r2SCAN+rVV10 predicts that SnK₂AsH [P2₁/m] has a mean Bader charge (K) of 0.77 e, a mean Bader charge (Sn) of 0.22 e, a mean Bader charge (As) of -1.22 e and a mean Bader charge (H) of -0.54 e.
r²SCAN predicts that LiCeClF4 [C2/m] has a mean Bader charge (Li) of 0.92 e, a mean Bader charge (Ce) of 2.58 e, a mean Bader charge (Cl) of -0.57 e and a mean Bader charge (F) of -0.73 e.
r²SCAN predicts that RuTaBaAs₂ [I4̄m2] has a mean Bader charge (Ba) of 1.32 e, a mean Bader charge (Ta) of 1.36 e, a mean Bader charge (Ru) of -0.49 e and a mean Bader charge (As) of -1.10 e.
r²SCAN gives PuMnNa₂S₄ [P2/m] a mean Bader charge (Na) of 0.86 e, a mean Bader charge (Mn) of 1.30 e, a mean Bader charge (Pu) of 1.96 e and a mean Bader charge (S) of -1.24 e.
r²SCAN gives Sn₅Ni₅Ta₄ [I4̄] a mean Bader charge (Ta) of 1.24 e, a mean Bader charge (Ni) of -1.02 e and a mean Bader charge (Sn) of 0.03 e.
r2SCAN+rVV10 predicts that InPbCl₃ [R3̄] has a mean Bader charge (Pb) of 1.32 e, a mean Bader charge (In) of 0.79 e and a mean Bader charge (Cl) of -0.70 e.
r²SCAN predicts that YPd4Cu3 [P4/mmm] has a mean Bader charge (Y) of 1.71 e, a mean Bader charge (Pd) of -0.50 e and a mean Bader charge (Cu) of 0.10 e.
r²SCAN predicts that Au₅AgMg₂ [Pbam] has a mean Bader charge (Mg) of 1.64 e, a mean Bader charge (Ag) of -0.06 e and a mean Bader charge (Au) of -0.64 e.
r2SCAN+rVV10 gives TlPb2Cl5 [P21/c] a mean Bader charge (Tl) of 0.77 e, a mean Bader charge (Pb) of 1.35 e and a mean Bader charge (Cl) of -0.69 e.
r²SCAN predicts that Ni₄Ca₃As₄ [Immm] has a mean Bader charge (Ca) of 1.41 e, a mean Bader charge (Ni) of -0.20 e and a mean Bader charge (As) of -0.85 e.
r²SCAN gives IrPdZnIn [Pmmm] a mean Bader charge (Ir) of -0.86 e, a mean Bader charge (Pd) of -0.47 e, a mean Bader charge (Zn) of 0.52 e and a mean Bader charge (In) of 0.81 e.
r²SCAN gives InMgSc₂ [Pmmm] a mean Bader charge (Sc) of 1.08 e and a mean Bader charge (In) of -1.97 e.
r²SCAN gives Sc₄Y₅ [P6₃/mcm] a mean Bader charge (Y) of 0.55 e and a mean Bader charge (Sc) of -0.69 e.
r²SCAN gives Ti4Ir7Si6 [Im-3m] a mean Bader charge (Ti) of 1.60 e, a mean Bader charge (Ir) of -1.54 e and a mean Bader charge (Si) of 0.73 e.
r2SCAN+rVV10 predicts that Pb₄RaSe₅ [Immm] has a mean Bader charge (Ra) of 1.45 e, a mean Bader charge (Pb) of 0.95 e and a mean Bader charge (Se) of -1.05 e.
r2SCAN+rVV10 predicts that La₆As₃TeSe₂ [C2/m] has a mean Bader charge (La) of 1.60 e, a mean Bader charge (As) of -1.79 e, a mean Bader charge (Te) of -1.36 e and a mean Bader charge (Se) of -1.44 e.